- SrMgTe2 (space group No. 166): HSE06 cell volume (hexagonal axes, 12 atoms) 377.1 Å³
- TlSbO3 (space group No. 148): LAK unit cell volume (hexagonal axes) 559.5 Å³, number of atoms in the cell 30, volume per atom 18.65 Å³